We ran DFT-LDA on SnHfW2S8 (space group #25) and found that its unit-cell volume (12 atoms) is 229.3 Å³.
When Ni7CoTi4 (space group #10) is calculated with PET-OMat-S (machine-learned potential), the unit cell volume is 149.2 Å³ and the number of formula units Z is 1.
We ran DFT (r2SCAN) on trigonal BaSi2 (space group #164) and found that its unit cell volume is 76.49 Å³ and its number of atoms in the cell is 3.
When AlGaNP (space group #31) is calculated with DFT (r2SCAN), the unit cell volume is 121.9 Å³ and the number of formula units Z is 2.
We ran Stillinger-Weber (force field) on HgCdTe2 (space group #160) and found that its unit cell volume (hexagonal axes) is 406.1 Å³ and its number of formula units Z is 3.
When monoclinic NbYO4 is calculated with SevenNet-l3i5 (machine-learned potential), the volume of the conventional unit cell is 307.2 Å³, the number of formula units Z is 4 and the volume per atom is 12.80 Å³.
When Au3Ca2Sr (space group #123) is calculated with DFT (r2SCAN), the unit cell volume is 148.2 Å³ and the number of formula units Z is 1.
When NbGe (space group #198) is calculated with r2SCAN+SOC, the cell volume V (Z = 4) is 135.5 Å³ and the volume per atom is 16.94 Å³.
We ran DFT (PBEsol) on Bi4Ti3O12 (space group I-43d) and found that its unit cell volume (Z = 4) is 1233 Å³.
When Ru2Ti2C3N (space group #65) is calculated with PET-MAD-S 1.6 (machine-learned potential), the volume of the conventional unit cell (16 atoms) is 161.2 Å³ and the volume per atom is 10.07 Å³.
When Ti2PbO5 (space group #5) is calculated with DFT (PBEsol), the unit cell volume is 585.3 Å³ and the number of atoms in the cell is 48.
We ran DFT (PBEsol) on Hf2Si (space group #140) and found that its unit cell volume (12 atoms) is 218.0 Å³ and its volume per atom is 18.17 Å³.
When MoZrN2 (space group #174) is calculated with r2SCAN+SOC, the unit cell volume (12 atoms) is 140.7 Å³.
We ran DFT (PBE) on Pt2Ti2GeSi (space group #115) and found that its volume of the conventional unit cell is 105.0 Å³, its number of formula units Z is 1 and its volume per atom is 17.50 Å³.
When ZnAl2Fe9 (space group #164) is calculated with hybrid DFT (HSE06) (remark: doubtful), the volume of the conventional unit cell is 156.3 Å³ and the number of formula units Z is 1.
We ran DFT (r2SCAN) on Cr2Te3 (space group #163) and found that its unit cell volume is 514.6 Å³ and its number of formula units Z is 4.